DFT results

| crystal | symmetry | theory | remark | result | expt. |
|---|---|---|---|---|---|
| Bi2IO4Pr | P4/mmm | r²SCAN | 4f levels left out | energy above hull 0.0 meV/atom; density 8.00 g/cm³; formation energy with spin-orbit coupling -1.922 eV/atom | - |
| barium copper scandium oxide Ba3Cu3Sc4O12 | I4/mcm | r²SCAN | - | energy above hull 0.0 meV/atom; cohesive energy 5.88 eV/atom; density 5.44 g/cm³ | - |
| C14H10Cl2N2 | P21/c | r2SCAN+rVV10 | - | energy above hull 350 meV/atom; cohesive energy 5.10 eV/atom; density 1.55 g/cm³ | - |
| CsPbAlSe3 | Cmcm | r2SCAN+rVV10 | - | energy above hull 81 meV/atom; cohesive energy 3.69 eV/atom; density 5.11 g/cm³; formation energy with spin-orbit coupling -1.028 eV/atom | - |
| cubic Ca2Sn | Fm-3m | r²SCAN | - | energy above hull 12 meV/atom; cohesive energy 3.23 eV/atom; density 3.08 g/cm³; formation energy with spin-orbit coupling -0.756 eV/atom | Ca2Sn (Pnma): density = 3.47 g/cm³ (single crystal, 273 K) |
| C13H11Cl2NO2S | P-1 | r2SCAN+rVV10 | - | energy above hull 275 meV/atom; cohesive energy 4.90 eV/atom; density 1.65 g/cm³ | - |
| Hf3Ni4Bi2Sb2 | I-42m | r²SCAN | - | energy above hull 0.0 meV/atom; cohesive energy 4.83 eV/atom; density 10.56 g/cm³; formation energy with spin-orbit coupling -0.503 eV/atom | - |
| C14H6Ag2N2NiO10 | P-1 | r2SCAN+rVV10 | - | energy above hull 335 meV/atom; cohesive energy 5.30 eV/atom; density 2.90 g/cm³ | - |
| CsRbNa2I4 | P2/m | r2SCAN+rVV10 | - | energy above hull 39 meV/atom; cohesive energy 2.79 eV/atom; density 3.84 g/cm³; formation energy with spin-orbit coupling -1.561 eV/atom | - |
| barium zinc aluminum fluoride BaZnAlF7 | P21/c | r²SCAN | - | energy above hull 0.0 meV/atom; cohesive energy 4.95 eV/atom; density 4.76 g/cm³ | - |
| CaNNbO2 | P21/c | r²SCAN | - | energy above hull 62 meV/atom; cohesive energy 6.28 eV/atom; density 4.86 g/cm³ | - |
| B2Rb2S7 | C2/c | r2SCAN+rVV10 | - | energy above hull 0.0 meV/atom; cohesive energy 4.04 eV/atom; density 2.64 g/cm³ | - |
| AsBr2K5S4 | Amm2 | r2SCAN+rVV10 | - | energy above hull 62 meV/atom; cohesive energy 3.21 eV/atom; density 2.40 g/cm³ | - |
| potassium copper hafnium sulfide K2Cu2HfS4 | C2/m | r²SCAN | - | energy above hull 0.0 meV/atom; cohesive energy 4.36 eV/atom; density 4.59 g/cm³; formation energy with spin-orbit coupling -1.282 eV/atom | - |
| silver copper ruthenium fluoride AgCu2RuF8 | P-1 | r²SCAN | - | energy above hull 51 meV/atom; cohesive energy 3.70 eV/atom; density 5.17 g/cm³ | - |
| yttrium nickel cobalt oxide YNi3Co4O12 | Im-3 | r2SCAN+U | - | energy above hull 68 meV/atom; density 6.40 g/cm³ | - |
| rubidium magnesium zirconium telluride Rb2MgZr2Te6 | C2/m | r2SCAN+rVV10 | - | energy above hull 16 meV/atom; cohesive energy 3.90 eV/atom; density 4.82 g/cm³; formation energy with spin-orbit coupling -1.126 eV/atom | - |
| Sr-Mg-In compound Sr8Mg2In | Imm2 | r²SCAN | - | energy above hull 44 meV/atom; cohesive energy 1.95 eV/atom; density 2.94 g/cm³ | - |
| Br2ClHo | C2/m | r2SCAN+rVV10 | 4f levels left out | energy above hull 7 meV/atom; density 4.56 g/cm³ | - |
| F2O6P2Pt | P-3 | r2SCAN+rVV10 | - | energy above hull 0.0 meV/atom; cohesive energy 4.92 eV/atom; density 4.80 g/cm³; formation energy with spin-orbit coupling -2.010 eV/atom | - |
| ClCoI | Pna21 | r2SCAN+U+rVV10 | - | energy above hull 59 meV/atom; density 3.99 g/cm³; formation energy with spin-orbit coupling -0.600 eV/atom | - |
| AcGeIrO6 | P-31c | r²SCAN | - | energy above hull 15 meV/atom; cohesive energy 5.53 eV/atom; density 7.96 g/cm³; formation energy with spin-orbit coupling -2.028 eV/atom | - |
| Cs3N11P6 | P4132 | r²SCAN | - | energy above hull 0.0 meV/atom; cohesive energy 4.52 eV/atom; density 4.02 g/cm³ | - |
| CdO6PbSe2 | R-3 | r²SCAN | - | energy above hull 61 meV/atom; cohesive energy 3.66 eV/atom; density 6.17 g/cm³; formation energy with spin-orbit coupling -1.018 eV/atom | - |